DFT results

When Al2GaMg2 (space group P2/m) is calculated with r²SCAN, the cell volume V is 91.78 Å³ and the number of formula units Z is 1. When HfZrCo4 (space group F-43m) is calculated with PBEsol, the cell volume is 312.5 Å³ and the number of atoms in the cell is 24.